Simulation summary

Q: What does r2SCAN+rVV10 give for monoclinic CdGa₂Se₂S₂ (space group No. 5)?
A: The electron mass (at 14° from c) is 0.19 m_e, the electron mass (at 14° from the normal to the bc plane) is 0.20 m_e and the electron mass (along b) is 0.26 m_e.

Task: estimate the DFT (r2SCAN) result for monoclinic Ti₂Co₂BiSb (space group No. 6).
Answer: electron mass (along b) 1.9 m_e, electron mass (at 11° from a) 1.9 m_e and electron mass (at 11° from the normal to the ab plane) 2.0 m_e

Q: What does r2SCAN+rVV10 give for monoclinic Cs₃CeSb₂Te₆ (space group No. 12)?
A: The electron mass (at 2° from a) is 2.7 m_e, the electron mass (along b) is 2.9 m_e and the electron mass (at 2° from the normal to the ab plane) is 34 m_e.

Task: estimate the DFT (r2SCAN) result for monoclinic BaAl₂P₂ (space group No. 14).
Answer: electron mass (at 6° from the normal to the ab plane) 0.53 m_e, electron mass (along b) 0.86 m_e and electron mass (at 6° from a) 0.95 m_e

Task: estimate the r2SCAN+U result for monoclinic LiCoAsO₄ (space group No. 11).
Answer: electron mass (at 12° from [101]) 0.40 m_e and electron mass (across that direction) 0.50 m_e

Task: estimate the r2SCAN+rVV10 result for tetragonal CsKCa₂Sb₂ (space group No. 99).
Answer: electron mass (in the ab plane) 0.86 m_e and electron mass (along c) 0.51 m_e

Task: estimate the r2SCAN+U result for trigonal NaBaMoF₆ (space group No. 149).
Answer: electron mass (in the ab plane) 0.57 m_e and electron mass (along c) 0.58 m_e

Q: What does DFT (r2SCAN) give for Ca3B2N4 (space group Pnnm)?
A: The electron mass (along c) is 0.45 m_e, the electron mass (along b) is 0.47 m_e and the electron mass (along a) is 0.47 m_e.